Computed values

Within RPBE, TaTiSi$_{2}$ (space group Cmmm) is found to have a conventional cell volume (Z = 2) of 125.4 Å³.
Ba$_{7}$Cu$_{4}$Ir$_{4}$SbO$_{24}$ (space group P1) was studied in r2SCAN+U, where its conventional cell volume (Z = 1) equals 536.4 Å³.
Within r²SCAN, SbB$_{3}$N$_{2}$P$_{2}$ (space group P3m1) is found to have a conventional cell volume of 91.99 Å³, a number of atoms in the cell of 8 and a volume per atom of 11.50 Å³.
Within revPBE, WC-type vanadium nitride (space group P$\bar{6}$m2) is found to have a conventional cell volume of 17.42 Å³, a number of formula units Z of 1 and a volume per atom of 8.710 Å³.